formula	space group	case	functional	result
Mg$_3$RuRh$_2$Sn$_3$	P$\bar{6}$2m	-	HISS	density of states within about 0.4 eV of the Fermi energy 0.345 states/eV per atom
WMo$_2$VS$_8$	P$\bar{6}$m2	neutral O interstitial ($\mathrm{O_{i}}$), 36-atom host supercell	DFT-PBEsol	density of states within about 0.4 eV of the Fermi energy 0.232 states/eV per atom; total spin moment per cell 0.000 Bohr magnetons; largest atomic spin magnetic moment 0.000 Bohr magnetons
RuAl5	I4/mcm	-	hybrid DFT (HSE06)	density of states within about 0.4 eV of the Fermi energy 0.362 states/eV per atom
ZrFe10Si2	C2/m	neutral Fe-on-Si antisite, 26-atom cell	hybrid DFT (HSE06)	density of states within about 0.4 eV of the Fermi energy 0.387 states/eV per atom; degree of spin polarisation around E$_F$ -29.09 %; total spin moment per cell 54.94 Bohr magnetons; largest atomic spin magnetic moment 3.135 Bohr magnetons
Ba$_2$Sr$_2$Pt$_2$AuZn	P$\bar{6}$m2	periodic 2/2 multilayer	BLYP	density of states within about 0.4 eV of the Fermi energy 0.571 states/eV per atom
niobium dioxide	C2/m	-	EV93	density of states within about 0.4 eV of the Fermi energy 0.279 states/eV per atom
PtTeS	P3m1	-	rev-vdW-DF2	density of states within about 0.4 eV of the Fermi energy 0.314 states/eV per atom
Ta$_5$C$_2$N$_3$	Cm	neutral missing Ta atom (VTa) (site 1 of 5), 30-atom host supercell	DFT-PBEsol	density of states within about 0.4 eV of the Fermi energy 0.421 states/eV per atom